formula; symmetry; theory; result
ordered Mg₀.₅Zn₀.₅Te; #166; PET-MAD-S 1.6 (machine-learned potential); "unit cell volume (hexagonal axes) 302.1 Å³; number of atoms in the cell 12"
Pt₄Cd₃Al; #69; HSE06; "volume of the unit cell 523.8 Å³; number of atoms in the cell 32"
AgBTe₂; #122; SevenNet-l3i5 (machine-learned potential); unit cell volume (16 atoms) 404.5 Å³
MoSTe; P63mc; PBE+D3(BJ); "volume of the conventional unit cell 121.6 Å³; number of atoms in the cell 6"
BaB₂O₃F₂; #5; r²SCAN; conventional cell volume (Z = 2) 178.2 Å³
Al₄PSb₂As; #6; PBEsol; "cell volume 201.6 Å³; number of formula units Z 1"
YNiC₂; #9; r²SCAN; "unit-cell volume 194.2 Å³; number of formula units Z 4"
Nd₂(C₃H₂O₆)₃·6H₂O; #155; r2SCAN+rVV10; volume of the unit cell (hexagonal axes, 159 atoms) 1676 Å³
Li₆CuGa₂; #166; r²SCAN; "volume of the unit cell (hexagonal axes, 27 atoms) 391.0 Å³; volume per atom 14.48 Å³"
Ni4CuAgAl6; C2/m; MACE-MPA-0 (machine-learned potential); volume of the conventional unit cell (Z = 2) 309.4 Å³
fluorite-type lanthanum dihydride; #225; HSEsol; volume of the conventional unit cell (12 atoms) 176.6 Å³
Al4Si3O12; P-1; r²SCAN; volume of the conventional unit cell (76 atoms) 697.7 Å³
InBGaAl₂N₅; #160; PBEsol; "conventional cell volume (hexagonal axes) 320.8 Å³; number of formula units Z 3"
face-centered cubic gold; -; PBE; "conventional cell volume 72.10 Å³; number of atoms in the cell 4"
CrNbCN; #12; r²SCAN; "unit-cell volume 161.7 Å³; number of atoms in the cell 16; volume per atom 10.11 Å³"
Hf₃Zr₂TiAg₆; #35; PBEsol; "unit cell volume 447.1 Å³; number of formula units Z 2"
Cr2O3; R-3c; r2SCANh; unit cell volume (hexagonal axes, Z = 6) 288.0 Å³
Mg₃Si₂GeSb₆; #157; r²SCAN; cell volume (Z = 1) 374.7 Å³
ordered CdS₀.₇₅Se₀.₂₅; #8; PET-OMAD-S (machine-learned potential); unit cell volume (16 atoms) 409.1 Å³
ferric fluoride; #51; HSE06; volume of the conventional unit cell (40 atoms) 591.2 Å³
cubic GaMo₄S₈; -; PBE+D3; cell volume (52 atoms) 906.9 Å³
cubic perovskite lanthanum titanium trioxide; -; PBE; "volume of the conventional unit cell 61.81 Å³; number of atoms in the cell 5"
MgV₃Ni₂B₄; #47; PBE; "conventional cell volume (Z = 1) 100.8 Å³; volume per atom 10.08 Å³"
Hg₄SeSTe₂; #5; MACE-MPA-0 (machine-learned potential); "volume of the conventional unit cell 527.6 Å³; number of formula units Z 2"